Calculated properties

We ran r2SCAN on tetragonal ZnPd2Nb (No. 123) and found that its permittivity at 633 nm (ε1) is -5.9 and its permittivity at 633 nm (ε2) is 21. When hexagonal Fe3Zr2Si(10-11) surface (No. 194) is calculated with r2SCAN, the work function is 3.43 eV. We ran r2SCAN on monoclinic SnHgAg2SSe3 (No. 8) and found that its lattice constant a is 8.376 Å, its lattice constant b is 8.494 Å and its lattice constant c is 7.410 Å. We ran r2SCAN on orthorhombic Zr8Sc18KRbO4 (No. 25) and found that its volume is 21.9 Å³ per atom. When KSr2TaO5 (Immm) is calculated with r2SCAN + spin-orbit coupling, the valence spin splitting is 0.00 meV, the valence spin splitting coefficient α is 0.00 eV Å, the conduction spin splitting is 0.00 meV and the conduction spin splitting coefficient α is 0.00 eV Å. We ran r2SCAN+rVV10 and r2SCAN on cubic potassium telluride (K2Te) (No. 225) and found that its strongest infrared line is 112 cm-1, its strongest infrared line's intensity is 215 km/mol, its total infrared intensity is 215 km/mol and its highest polar longitudinal frequency is 144 cm-1. We ran r2SCAN on triclinic Nb4Li3O12 (No. 1) and found that its elastic constant (C45) is -2.1 GPa, its elastic constant (C46) is -7.9 GPa and its elastic constant (C56) is 6.7 GPa. When triclinic HfFeNaS3 (No. 2) is calculated with r2SCAN, the electron mass (along a) is 0.49 m_e, the electron mass (along b) is 1.1 m_e and the electron mass (normal to the ab plane) is 35 m_e. When n-type conduction in tetragonal TaTiScO6 (No. 102) is calculated with r2SCAN + spin-orbit coupling, the highest power factor over relaxation time (300 K) is 16 ×10¹⁰ W/(m K² s), the highest power factor over relaxation time (600 K) is 28 ×10¹⁰ W/(m K² s) and the highest power factor over relaxation time (900 K) is 31 ×10¹⁰ W/(m K² s). We ran r2SCAN + spin-orbit coupling on orthorhombic ZnCaSrP2 (No. 36) (remark: The undoped crystal's own electrons and holes change the coefficient by 10 μV/K or more up to 10¹⁸ per cm³ at 600 K and up to 10¹⁹ at 900 K, and the second set's often at heavier doping and lower temperature too. Those values hang on the gap, and on giving electrons and holes the same relaxation time. r2SCAN usually makes a gap too narrow. HSE06 gives these bands a gap of 0.99 eV) and found that its undoped conductivity over relaxation time (a, 300 K) is 3.7e-05 ×10¹⁸ per Ω m s, its undoped conductivity over relaxation time (a, 600 K) is 0.032 ×10¹⁸ per Ω m s, its undoped conductivity over relaxation time (a, 900 K) is 0.37 ×10¹⁸ per Ω m s, its undoped conductivity over relaxation time (b, 300 K) is 5e-06 ×10¹⁸ per Ω m s, its undoped conductivity over relaxation time (b, 600 K) is 0.0040 ×10¹⁸ per Ω m s and its undoped conductivity over relaxation time (b, 900 K) is 0.041 ×10¹⁸ per Ω m s. We ran rVV10 on Bi2CN17 (P1) (far pair) and found that its calculated widest gap near the Fermi level is 1.212 eV and its calculated gap between filled and empty levels is 0.285 eV. We ran r2SCAN on tetragonal HgCu2SiS4 (No. 121) and found that its mean on site force constant (Cu) is 58 N/m, its mean on site force constant (Hg) is 68 N/m, its mean on site force constant (Si) is 272 N/m and its mean on site force constant (S) is 161 N/m.